Simulation summary

Formula & Symmetry & Method & Result \\
\hline
Zn-alloyed Ni$_3$Sn$_2$ (Zn site fraction 2/8 on the Sn sublattice) & - & r²SCAN & volume change vs. the unreacted elements -11.0 %; heat of formation -0.223 eV/atom; energy with respect to the most stable combination of other phases 0.028 eV/atom \\
triclinic AgCoF$_6$ & P$\bar{1}$, #2 & r2SCAN+U+rVV10 & 50 K vibrational entropy 16.8 J/(mol K); 100 K vibrational entropy 57.6 J/(mol K); 200 K vibrational entropy 136.0 J/(mol K); 298 K vibrational entropy 197.6 J/(mol K); 600 K vibrational entropy 324.0 J/(mol K); 1000 K vibrational entropy 422.4 J/(mol K) \\